Simulation summary

La2YMgO (space group P4/mmm) | r²SCAN+rVV10 | mean imaginary dielectric constant ε₂ due to interband transitions at wavelengths of 800 to 2500 nm: 24
SrPt6Al12 (space group R-3m) | DFT-r2SCAN | product of resistivity and electron mean free path along the least favourable axis: 97.0 ×10⁻¹⁶ Ω m²
Sr6AlIr2O12 (strontium aluminum iridium oxide) (space group C2/m), T = 300 K | DFT-r2SCAN | cubic anharmonic force as a percentage of the harmonic force at classical thermal displacements: 15 | percent 4-phonon contribution to τ⁻¹ of heat-carrying phonons: 9
Ba-Pt-Bi compound Ba3Pt2Bi4 (space group C2/m) | r²SCAN+rVV10 | cell volume per atom: 33 Å³ per atom